BaNiNpSe3 (Cmcm) by r²SCAN+rVV10 -> electronic DOS at the Fermi energy 0.40 per eV per atom
La3Zr5Ta2 (Pm) by a learned potential, harmonic, on a structure that the potential relaxed and DFT didn't -> wavenumber of the lowest-lying q = 0 optical phonon computed with an ML potential (negative for an unstable mode) -24 cm-1, ω_max(Γ) (MLIP, no LO-TO splitting) 239 cm-1, lowest phonon frequency at cell-doubling wavevectors from a machine-learning potential (negative if imaginary) -24 cm-1, most negative phonon frequency (MLIP, 0 if no imaginary modes) -24 cm-1, maximum phonon frequency (machine-learning potential) 239 cm-1
Au2AgSn (P4/mmm) by HSE -> volume 19.3 Å³/atom
Ba2BN2F (Pnma), H_i, in the growth regime where the defect forms most readily by r²SCAN with HSE06 band edges -> defect formation energy at the valence band maximum (q = +1) -0.84 eV, defect formation energy at the valence band maximum (q = 0) 2.03 eV, defect formation energy at the valence band maximum (q = -1) 3.55 eV
GeS(001)/Bi4Ge3O12(100) junction by r²SCAN+rVV10 with HSE06 band edges -> valence band discontinuity ΔE_v (positive if higher in the film) 2.84 eV
Ag12Sb4S13 (I-43m) by r²SCAN -> ω_p 0.96 eV, RMS Fermi velocity 0.89 ×10⁵ m/s, electrical resistivity times electron MFP 54.2 ×10⁻¹⁶ Ω m²
CsCl-type LiPd (Pm-3m), +3% biaxial strain parallel to (111), zero out-of-plane strain by HSE -> lowest zone-center optical phonon frequency (negative if imaginary) 319.0 cm-1
α-LiSiON by r²SCAN -> rms atomic displacement of lithium per Cartesian direction at 298 K 0.105 Å, rms atomic displacement of silicon per Cartesian direction at 298 K 0.057 Å, rms atomic displacement of oxygen per Cartesian direction at 298 K 0.078 Å, rms atomic displacement of nitrogen per Cartesian direction at 298 K 0.064 Å